{"formula": "Mg2CaF6", "sg": "Pnma, No. 62", "xc": "r²SCAN", "unit cell volume [Å³]": 423.4, "number of formula units Z": 4}
{"formula": "zinc-blende GeC", "xc": "GFN1-xTB (tight binding)", "unit cell volume (Z = 4) [Å³]": 99.36, "volume per atom [Å³]": 12.42}
{"formula": "AlCuPtIr", "sg": "Pmmm, No. 47", "xc": "OFR2", "unit cell volume (Z = 1) [Å³]": 53.28, "volume per atom [Å³]": 13.32}
{"formula": "zircon-type YPO4", "xc": "r2SCAN+rVV10", "unit cell volume [Å³]": 284.7, "number of formula units Z": 4}
{"formula": "Nb2Fe2La2Ca3As2N6S", "sg": "I4/mmm, No. 139", "xc": "r²SCAN", "unit cell volume [Å³]": 599.0, "number of formula units Z": 2}
{"formula": "Y3Ni4Si4", "sg": "Immm", "xc": "r²SCAN", "unit cell volume [Å³]": 349.6, "number of atoms in the cell": 22}
{"formula": "TiScN2", "sg": "P4/mmm, No. 123", "xc": "LDA", "unit cell volume [Å³]": 39.51, "number of formula units Z": 1}
{"formula": "RbTiF5", "sg": "Imma", "xc": "r2SCAN+U", "unit cell volume (Z = 4) [Å³]": 461.7}
{"formula": "ZnHgCdSe3", "sg": "Imm2, No. 44", "xc": "WC", "unit cell volume [Å³]": 316.3, "number of atoms in the cell": 12}
{"formula": "MnMgGeO4", "sg": "P4_122, No. 91", "xc": "r2SCAN+U", "unit cell volume (Z = 4) [Å³]": 301.3, "volume per atom [Å³]": 10.76}
{"formula": "InRu2Zr", "sg": "Cmmm, No. 65", "xc": "N12", "unit cell volume (8 atoms) [Å³]": 133.3}
{"formula": "Al3BN4", "sg": "R3m, No. 160", "xc": "r²SCAN", "unit cell volume (hexagonal axes, 24 atoms) [Å³]": 224.0}
{"formula": "Hg4STe3", "sg": "P3m1", "xc": "MS1", "unit cell volume [Å³]": 260.5, "number of formula units Z": 1, "volume per atom [Å³]": 32.57}
{"formula": "Ti2MnFeRuCu", "sg": "P4/nmm", "xc": "r²SCAN", "unit cell volume (24 atoms) [Å³]": 326.6}
{"formula": "Pd32Fe31Sb", "sg": "I4/mmm, No. 139", "xc": "r²SCAN", "unit cell volume (128 atoms) [Å³]": 1770}
{"formula": "SnBe2SiAs4", "sg": "I-4, No. 82", "xc": "HSE06", "unit cell volume [Å³]": 327.1, "number of formula units Z": 2, "volume per atom [Å³]": 20.45}